Computed values

Crystal  Space group  Theory  Result
LaYSb2  R-3m, No. 166  r2SCAN+rVV10  elastic tensor component C11 107 GPa; elastic tensor component C12 31.3 GPa; elastic tensor component C13 45.2 GPa; elastic tensor component C33 93.2 GPa; elastic tensor component C44 51.5 GPa; elastic tensor component C14 19.8 GPa
AgSb2Se4  C2/m, No. 12  r2SCAN+rVV10  elastic tensor component C44 24.0 GPa; elastic tensor component C55 16.6 GPa; elastic tensor component C66 9.5 GPa; elastic tensor component C15 -1.4 GPa; elastic tensor component C25 -6.3 GPa; elastic tensor component C35 -11.8 GPa
Zr2NiGeSi  C2/m, No. 12  r2SCAN meta-GGA  elastic tensor component C44 113 GPa; elastic tensor component C55 90.9 GPa; elastic tensor component C66 98.6 GPa; elastic tensor component C15 -13.0 GPa; elastic tensor component C25 15.7 GPa; elastic tensor component C35 3.8 GPa
BaCoSiO4 (barium cobalt orthosilicate)  P63, No. 173  r2SCAN+U  elastic tensor component C11 124 GPa; elastic tensor component C12 69.5 GPa; elastic tensor component C13 47.7 GPa; elastic tensor component C33 115 GPa; elastic tensor component C44 38.7 GPa
AgRh2F12  P-1  r2SCAN+rVV10  elastic tensor component C45 -4.1 GPa; elastic tensor component C46 0.7 GPa; elastic tensor component C56 -2.3 GPa
Ca3Mg2Sb4  C2/m  r2SCAN+rVV10  elastic tensor component C11 70.6 GPa; elastic tensor component C12 20.2 GPa; elastic tensor component C13 19.6 GPa; elastic tensor component C22 75.7 GPa; elastic tensor component C23 33.5 GPa; elastic tensor component C33 69.0 GPa
HgCdS2  Pna21  r2SCAN+rVV10  elastic tensor component C11 82.6 GPa; elastic tensor component C12 55.0 GPa; elastic tensor component C13 47.8 GPa; elastic tensor component C22 82.0 GPa; elastic tensor component C23 47.7 GPa; elastic tensor component C33 93.9 GPa
In4PbBi3  I4/mcm, No. 140  r2SCAN+rVV10  elastic tensor component C11 64.1 GPa; elastic tensor component C12 57.9 GPa; elastic tensor component C13 27.4 GPa; elastic tensor component C33 65.6 GPa; elastic tensor component C44 18.8 GPa; elastic tensor component C66 8.5 GPa
NiIr3  C2/m, No. 12  r2SCAN meta-GGA  elastic tensor component C46 35.9 GPa
β-Ti6Sn5  -  r2SCAN meta-GGA  elastic tensor component C11 190 GPa; elastic tensor component C12 83.1 GPa; elastic tensor component C13 58.8 GPa; elastic tensor component C33 221 GPa; elastic tensor component C44 64.5 GPa
HfZrPd2Cu2In2  P-4m2, No. 115  r2SCAN meta-GGA  elastic tensor component C11 226 GPa; elastic tensor component C12 75.4 GPa; elastic tensor component C13 132 GPa; elastic tensor component C33 166 GPa; elastic tensor component C44 75.6 GPa; elastic tensor component C66 19.4 GPa
CrNiAl12  Amm2, No. 38  r2SCAN meta-GGA  elastic tensor component C44 61.7 GPa; elastic tensor component C55 60.5 GPa; elastic tensor component C66 34.4 GPa